First-principles data

r²SCAN gives Cd3ZnS3Te (R3m) a unit cell volume (hexagonal axes) of 624.5 Å³, a number of formula units Z of 3 and a volume per atom of 26.02 Å³.
PET-MAD-S 1.6 (machine-learned potential) gives Al7InN4P4 (Cm) a unit cell volume of 491.3 Å³ and a number of atoms in the cell of 32.